Simulation summary

PET-OMAD-S (machine-learned potential) gives ordered Ba0.5Ca0.5Si2 (C2221) a unit cell volume of 549.7 Å³ and a number of atoms in the cell of 24. r²SCAN predicts that TaNbAsP (Pc) has a unit cell volume (8 atoms) of 133.2 Å³. r²SCAN+rVV10 gives CaInP (P4/nmm) a unit cell volume (Z = 2) of 152.3 Å³. optB88-vdW predicts that AuAl (Pm-3m) has a unit cell volume of 33.60 Å³ and a number of formula units Z of 1. PBE gives Pb3HfTi2O9 (P4/mmm) a unit cell volume (Z = 1) of 197.3 Å³. LDA predicts that La2Ni (I4/mcm) has a unit cell volume of 291.7 Å³ and a number of atoms in the cell of 12. MACE-MPA-0 (machine-learned potential) gives NaLi2Sb (R3m) a unit cell volume (hexagonal axes, 12 atoms) of 305.1 Å³ and a volume per atom of 25.42 Å³. PW91 gives GaInAsN (R3m) a unit cell volume (hexagonal axes) of 242.6 Å³ and a number of formula units Z of 3. EAM (force field) predicts that Ta2W4Mo (R-3m) has a unit cell volume (hexagonal axes, 21 atoms) of 343.7 Å³. r²SCAN predicts that LiBaIrF6 (F-43m) has a unit cell volume of 515.5 Å³ and a number of atoms in the cell of 36. PBEsol gives MnFe (Pm-3m) a unit cell volume of 21.30 Å³, a number of formula units Z of 1 and a volume per atom of 10.65 Å³. PET-OMAD-S (machine-learned potential) predicts that SrZn4Sb4 (I4/m) has a unit cell volume of 411.2 Å³, a number of atoms in the cell of 18 and a volume per atom of 22.85 Å³. PBEsol gives ScAlN2 (R-3m) a unit cell volume (hexagonal axes) of 234.2 Å³, a number of formula units Z of 6 and a volume per atom of 9.758 Å³. r²SCAN predicts that VCuSi (P4/nmm) has a unit cell volume (Z = 2) of 75.12 Å³. r²SCAN gives Ir3ZnGa2 (P4/mmm) a unit cell volume (6 atoms) of 82.10 Å³. r²SCAN gives Ta3NbMo2C2N4 (Amm2) a unit cell volume of 255.8 Å³, a number of formula units Z of 2 and a volume per atom of 10.66 Å³. r²SCAN+rVV10 gives CuGaSnS4 (P4122) a unit cell volume of 534.0 Å³ and a number of formula units Z of 4. r²SCAN+rVV10 gives SnNb2S6 (P-3m1) a unit cell volume of 186.1 Å³, a number of atoms in the cell of 9 and a volume per atom of 20.68 Å³. r²SCAN predicts that ThFe2GeSi (I4mm) has a unit cell volume of 170.5 Å³ and a number of atoms in the cell of 10. r²SCAN predicts that Tl2CuSbS4 (I-42m) has a unit cell volume (16 atoms) of 444.1 Å³ and a volume per atom of 27.76 Å³. HSE06 gives tetragonal calcium wolframate a unit cell volume of 315.8 Å³ and a number of atoms in the cell of 24. PBEsol gives V5Zn2Al (I4/mmm) a unit cell volume (16 atoms) of 211.8 Å³. PET-OMat-S (machine-learned potential) gives TaW2Ru (F-43m) a unit cell volume (Z = 4) of 257.2 Å³ and a volume per atom of 16.07 Å³. r²SCAN gives Co3ZnC (Pm-3m) (remark: doubtful) a unit cell volume (Z = 1) of 53.42 Å³. r²SCAN gives Pd5In2Bi (I4/mmm) a unit cell volume of 280.5 Å³ and a number of formula units Z of 2. r²SCAN predicts that Co7NiSi16 (Fm-3m) has a unit cell volume of 1204 Å³ and a number of formula units Z of 4. r²SCAN+SOC gives Sc8Pt4Cu2ZnCd (P2/m) a unit cell volume of 286.7 Å³, a number of atoms in the cell of 16 and a volume per atom of 17.92 Å³. PET-OMAD-S (machine-learned potential) predicts that Zr3Nb3N4 (R32) has a unit cell volume (hexagonal axes, 30 atoms) of 392.1 Å³. PET-MAD-S 1.6 (machine-learned potential) gives Au4AgSb (Cmmm) a unit cell volume (Z = 2) of 230.6 Å³. LDA gives BaTaNO2 (P4/mmm) a unit cell volume (5 atoms) of 66.69 Å³ and a volume per atom of 13.34 Å³. PET-OMAD-S (machine-learned potential) predicts that ReO3-type aluminium trifluoride has a unit cell volume (Z = 1) of 47.19 Å³. PET-OMat-S (machine-learned potential) gives CdZnTe2 (P3m1) a unit cell volume of 263.3 Å³, a number of formula units Z of 2 and a volume per atom of 32.91 Å³.